1. InGaAlP3 (Cm): PBEsol unit cell volume (12 atoms) 262.0 Å³
2. VSnS4 (P3m1): PBE+D3(BJ) unit cell volume (Z = 1) 119.1 Å³
3. Ru2Te5 (Pbcn): r2SCAN+rVV10 unit cell volume (28 atoms) 660.2 Å³, volume per atom 23.58 Å³
4. Nb4Co4Ga2BiSb (I-4): r2SCAN+rVV10 unit cell volume 395.9 Å³, number of atoms in the cell 24, volume per atom 16.50 Å³
5. CeFe2Al10 (Cmcm): r2SCAN unit cell volume (52 atoms) 811.2 Å³
6. YPt2Al (R-3m): r2SCAN unit cell volume (hexagonal axes) 228.7 Å³, number of atoms in the cell 12, volume per atom 19.06 Å³
7. AlB2-type ScB2: PET-MAD-S 1.6 (machine-learned potential) unit cell volume 30.14 Å³, number of atoms in the cell 3
8. ZnSe (P6_3/mmc): PET-MAD-S 1.6 (machine-learned potential) unit cell volume (4 atoms) 90.22 Å³
9. Cu2SiO4 (Fd-3m): PBEsol unit cell volume 532.0 Å³, number of formula units Z 8
10. ScInO3 (R-3): SevenNet-0 (machine-learned potential) unit cell volume (hexagonal axes, 30 atoms) 379.4 Å³
11. InP: BLYP unit cell volume 227.7 Å³, number of atoms in the cell 8
12. Hg3PAs (P-6m2): PBEsol unit cell volume 127.9 Å³, number of atoms in the cell 5
13. cubic spinel ZnIn2O4: r2SCANh unit cell volume (Z = 8) 704.5 Å³
14. ordered InP0.25As0.75 (I-42m): PBE unit cell volume (16 atoms) 460.9 Å³, volume per atom 28.80 Å³
15. Gd3Mn3Cl (P-6m2): PBE unit cell volume 336.1 Å³, number of formula units Z 2, volume per atom 24.01 Å³
16. CdGa2I2Br6 (P-3): r2SCAN unit cell volume 483.0 Å³, number of formula units Z 1